Simulation summary

According to r2SCAN+rVV10, C6H14ClNO (space group P2_1) has an electrons per atom (filled shells, C 2p) of 2.9, a band centre from the valence band top (filled shells, C 2p) of -4.74 eV, an electrons per atom (filled shells, H 1s) of 0.7, a band centre from the valence band top (filled shells, H 1s) of -5.01 eV, an electrons per atom (filled shells, O 2p) of 4.3 and a band centre from the valence band top (filled shells, O 2p) of -2.94 eV.
At the r²SCAN level, CaLaPdGe2 (space group C2/m) shows an electrons per atom (filled shells, Ge 4s) of 1.4, a band centre from the Fermi level (filled shells, Ge 4s) of -8.29 eV, an electrons per atom (filled shells, Ge 4p) of 3.2 and a band centre from the Fermi level (filled shells, Ge 4p) of -2.10 eV.
At the r²SCAN level, Hf3NbIn2 (space group Cmmm) shows an electrons per atom (filled shells, In 5p) of 2.4 and a band centre from the Fermi level (filled shells, In 5p) of -2.47 eV.
According to r²SCAN, RhPt2Ge4 (space group C2/m) has an electrons per atom (filled shells, Rh 4d) of 8.4, a band centre from the Fermi level (filled shells, Rh 4d) of -2.98 eV, an electrons per atom (filled shells, Pt 5d) of 8.9, a band centre from the Fermi level (filled shells, Pt 5d) of -4.14 eV, an electrons per atom (filled shells, Ge 4s) of 1.5 and a band centre from the Fermi level (filled shells, Ge 4s) of -8.83 eV.
At the r²SCAN level, Rh5CuGa4 (space group P4/mmm) shows an electrons per atom (filled shells, Rh 4d) of 8.4, a band centre from the Fermi level (filled shells, Rh 4d) of -2.81 eV, an electrons per atom (filled shells, Cu 3d) of 9.7, a band centre from the Fermi level (filled shells, Cu 3d) of -2.23 eV, an electrons per atom (filled shells, Ga 4s) of 1.0 and a band centre from the Fermi level (filled shells, Ga 4s) of -7.97 eV.
At the r2SCAN+U level, NiFeTa4O12 (space group Cmmm) shows an electrons per atom (filled shells, O 2p) of 5.0 and a band centre from the valence band top (filled shells, O 2p) of -4.11 eV.
According to r²SCAN, LaAu8Zn4 (space group I4/mmm) has an electrons per atom (filled shells, Zn 3d) of 10 and a band centre from the Fermi level (filled shells, Zn 3d) of -7.85 eV.
According to r2SCAN+rVV10, C10H8Cl2N2O3S2Sb2 (space group P-1) has an electrons per atom (filled shells, N 2p) of 2.7, a band centre from the valence band top (filled shells, N 2p) of -7.42 eV, an electrons per atom (filled shells, H 1s) of 0.7, a band centre from the valence band top (filled shells, H 1s) of -6.10 eV, an electrons per atom (filled shells, Sb 5s) of 1.7 and a band centre from the valence band top (filled shells, Sb 5s) of -6.66 eV.
According to r²SCAN, LaYPtZn (space group Amm2) has an electrons per atom (filled shells, La 5d) of 2.5, a band centre from the Fermi level (filled shells, La 5d) of -2.03 eV, an electrons per atom (filled shells, La 4f) of 0.2, a band centre from the Fermi level (filled shells, La 4f) of -1.77 eV, an electrons per atom (filled shells, Y 4d) of 2.0 and a band centre from the Fermi level (filled shells, Y 4d) of -1.99 eV.
According to r²SCAN, Y5Rh2Ir (space group Pbam) has an electrons per atom (filled shells, Y 4d) of 1.9, a band centre from the Fermi level (filled shells, Y 4d) of -2.17 eV, an electrons per atom (filled shells, Rh 4d) of 8.5, a band centre from the Fermi level (filled shells, Rh 4d) of -2.27 eV, an electrons per atom (filled shells, Ir 5d) of 8.1 and a band centre from the Fermi level (filled shells, Ir 5d) of -2.91 eV.
At the r²SCAN level, Hf6CoSn2 (space group P-62m) shows an electrons per atom (filled shells, Sn 5p) of 3.0 and a band centre from the Fermi level (filled shells, Sn 5p) of -3.07 eV.
According to r²SCAN, TlBeB3O6 (space group Pna21) has an electrons per atom (filled shells, O 2p) of 4.9 and a band centre from the valence band top (filled shells, O 2p) of -3.55 eV.
According to r2SCAN+U, BaNdFe2O5 (space group Pmma) has an electrons per atom (filled shells, O 2p) of 5.1 and a band centre from the valence band top (filled shells, O 2p) of -3.46 eV.
According to r²SCAN, Gd3AsS5Cl2 (space group Cc) has an electrons per atom (filled shells, S 3p) of 4.6, a band centre from the valence band top (filled shells, S 3p) of -1.99 eV, an electrons per atom (filled shells, Cl 3p) of 5.5 and a band centre from the valence band top (filled shells, Cl 3p) of -2.83 eV.
According to r2SCAN+rVV10, EuCuCmTe3 (space group Cmcm) has an electrons per atom (filled shells, Eu 5d) of 1.4, an electrons per atom (filled shells, Eu 4f) of 7.0, a band centre from the valence band top (filled shells, Eu 4f) of -0.11 eV, an electrons per atom (filled shells, Cu 3d) of 9.8, a band centre from the valence band top (filled shells, Cu 3d) of -2.88 eV and an electrons per atom (filled shells, Cm 6d) of 2.1.
At the r2SCAN+rVV10 level, C14H14BrNO5 (space group P2_1) shows an electrons per atom (filled shells, C 2p) of 2.7, a band centre from the valence band top (filled shells, C 2p) of -4.78 eV, an electrons per atom (filled shells, H 1s) of 0.7, a band centre from the valence band top (filled shells, H 1s) of -5.16 eV, an electrons per atom (filled shells, O 2p) of 4.4 and a band centre from the valence band top (filled shells, O 2p) of -3.61 eV.
At the r2SCAN+rVV10 level, LaAuTe2 (space group Pbcm) shows an electrons per atom (filled shells, La 5d) of 1.9, an electrons per atom (filled shells, La 4f) of 0.2, a band centre from the valence band top (filled shells, La 4f) of -1.34 eV, an electrons per atom (filled shells, Au 5d) of 9.7, a band centre from the valence band top (filled shells, Au 5d) of -3.94 eV and an electrons per atom (filled shells, Te 5s) of 1.7.
According to r2SCAN+U, NH4NaNi3(P2O7)2·2H2O (space group C2/c) has an electrons per atom (filled shells, Ni 3d) of 8.2, a band centre from the valence band top (filled shells, Ni 3d) of -2.13 eV, an electrons per atom (filled shells, P 3p) of 1.1, a band centre from the valence band top (filled shells, P 3p) of -5.51 eV, an electrons per atom (filled shells, O 2p) of 5.1 and a band centre from the valence band top (filled shells, O 2p) of -3.32 eV.
According to r²SCAN, Ti2Ni3CuAl2 (space group P3m1) has an electrons per atom (filled shells, Al 3p) of 2.6 and a band centre from the Fermi level (filled shells, Al 3p) of -3.17 eV.
According to r2SCAN+U, LiTlUBr6 (space group P-31c) has an electrons per atom (filled shells, Tl 6s) of 2.0, a band centre from the valence band top (filled shells, Tl 6s) of -3.70 eV, an electrons per atom (filled shells, Tl 6p) of 0.7, an electrons per atom (filled shells, U 6d) of 2.2, an electrons per atom (filled shells, U 5f) of 2.8 and a band centre from the valence band top (filled shells, U 5f) of -0.85 eV.
According to r²SCAN, Eu(OH)Br (space group C2/m) has an electrons per atom (filled shells, H 1s) of 0.3, a band centre from the valence band top (filled shells, H 1s) of -9.05 eV, an electrons per atom (filled shells, Br 4p) of 5.4 and a band centre from the valence band top (filled shells, Br 4p) of -5.38 eV.
According to r²SCAN, Hf6FeTe2 (space group P-62m) has an electrons per atom (filled shells, Hf 5d) of 3.2, a band centre from the Fermi level (filled shells, Hf 5d) of -2.20 eV, an electrons per atom (filled shells, Fe 3d) of 6.9, a band centre from the Fermi level (filled shells, Fe 3d) of -1.99 eV, an electrons per atom (filled shells, Te 5s) of 1.5 and a band centre from the Fermi level (filled shells, Te 5s) of -13.59 eV.
At the r²SCAN level, Y3Ni4Ge2Si2 (space group Immm) shows an electrons per atom (filled shells, Ge 4p) of 3.1, a band centre from the Fermi level (filled shells, Ge 4p) of -2.53 eV, an electrons per atom (filled shells, Si 3p) of 3.1 and a band centre from the Fermi level (filled shells, Si 3p) of -3.38 eV.
At the r2SCAN+U level, Ag5Cr2F12 (space group C2/m) shows an electrons per atom (filled shells, Ag 4d) of 9.8, a band centre from the valence band top (filled shells, Ag 4d) of -1.30 eV, an electrons per atom (filled shells, Cr 3d) of 3.9, a band centre from the valence band top (filled shells, Cr 3d) of -3.41 eV, an electrons per atom (filled shells, F 2p) of 5.6 and a band centre from the valence band top (filled shells, F 2p) of -4.61 eV.
At the r²SCAN level, AuSc4TeSe2 (space group P2/m) shows an electrons per atom (filled shells, Te 5p) of 4.6, a band centre from the Fermi level (filled shells, Te 5p) of -4.26 eV, an electrons per atom (filled shells, Se 4p) of 4.8 and a band centre from the Fermi level (filled shells, Se 4p) of -4.89 eV.
At the r²SCAN level, Ba3(BH4)3(BO3) (space group Cmc2_1) shows an electrons per atom (filled shells, Ba 5p) of 5.9, a band centre from the valence band top (filled shells, Ba 5p) of -10.99 eV, an electrons per atom (filled shells, H 1s) of 1.0, a band centre from the valence band top (filled shells, H 1s) of -3.46 eV, an electrons per atom (filled shells, B 2p) of 2.4 and a band centre from the valence band top (filled shells, B 2p) of -2.36 eV.
At the r²SCAN level, La2IrPdAg (space group P4/nmm) shows an electrons per atom (filled shells, La 5d) of 2.1, a band centre from the Fermi level (filled shells, La 5d) of -2.41 eV, an electrons per atom (filled shells, La 4f) of 0.2, a band centre from the Fermi level (filled shells, La 4f) of -1.98 eV, an electrons per atom (filled shells, Ir 5d) of 8.1 and a band centre from the Fermi level (filled shells, Ir 5d) of -2.22 eV.
According to r²SCAN, GaTi4S8 (space group F-43m) has an electrons per atom (filled shells, Ga 4s) of 1.0, a band centre from the Fermi level (filled shells, Ga 4s) of -9.02 eV, an electrons per atom (filled shells, Ga 4p) of 1.6, an electrons per atom (filled shells, Ti 3d) of 2.7, a band centre from the Fermi level (filled shells, Ti 3d) of -3.15 eV and an electrons per atom (filled shells, S 3p) of 4.6.
According to r²SCAN, Ba3Zn2Ga3 (space group C2/m) has an electrons per atom (filled shells, Ga 4p) of 3.0 and a band centre from the Fermi level (filled shells, Ga 4p) of -1.48 eV.
At the r2SCAN+rVV10 level, Tl2CdI2F2 (space group I4/mmm) shows an electrons per atom (filled shells, I 5p) of 5.3, a band centre from the valence band top (filled shells, I 5p) of -1.55 eV, an electrons per atom (filled shells, F 2p) of 5.7 and a band centre from the valence band top (filled shells, F 2p) of -3.78 eV.
At the r2SCAN+U level, BaNi(PO4)2 (space group C2/m) shows an electrons per atom (filled shells, Ba 5p) of 6.0, a band centre from the valence band top (filled shells, Ba 5p) of -10.22 eV, an electrons per atom (filled shells, Ni 3d) of 7.9, a band centre from the valence band top (filled shells, Ni 3d) of -4.15 eV, an electrons per atom (filled shells, P 3p) of 1.0 and a band centre from the valence band top (filled shells, P 3p) of -5.00 eV.
At the r²SCAN level, Ba3Zn2Sn7 (space group Cmmm) shows an electrons per atom (filled shells, Sn 5p) of 3.1 and a band centre from the Fermi level (filled shells, Sn 5p) of -2.41 eV.